Dy2YPbB in P4/mmm by r²SCAN -> cell volume V 127.0 Å³, number of formula units Z 1
SnGeSe2 in Pmc21 by DFT-LDA -> cell volume V 189.9 Å³, number of atoms in the cell 8
orthorhombic Sn2In3Ag3 in Pmm2 by r²SCAN -> cell volume V 186.7 Å³, number of formula units Z 1, volume per atom 23.33 Å³
Nb4Se3S5 in P3m1 by r2SCAN+D3(BJ) -> cell volume V 243.9 Å³, number of formula units Z 1
trigonal ZnHgMgTe3 in P3m1 by GGA-PBE -> cell volume V 201.8 Å³, number of atoms in the cell 6, volume per atom 33.64 Å³
Ni8Pt in I4/mmm by r²SCAN -> cell volume V 200.3 Å³, number of atoms in the cell 18
tetragonal Cu3SrO4 in P4/mmm by MACE-MPA-0 (machine-learned potential) -> cell volume V (Z = 1) 110.7 Å³
rock-salt PbSe in Fm-3m by DFT-LDA -> cell volume V (Z = 4) 219.5 Å³
cubic AlKNa2F6 in Fm-3m by PET-MAD-S 1.6 (machine-learned potential) -> cell volume V 599.3 Å³, number of formula units Z 4
RbBiS2 in R-3m by optB88-vdW -> cell volume V (hexagonal axes) 355.1 Å³, number of formula units Z 3, volume per atom 29.59 Å³
monoclinic Al2Ti8C3NO2 in Cm by GGA-PBEsol -> cell volume V (32 atoms) 368.0 Å³
monoclinic RuYSi2 in P2_1/m by GGA-PBEsol -> cell volume V 138.6 Å³, number of atoms in the cell 8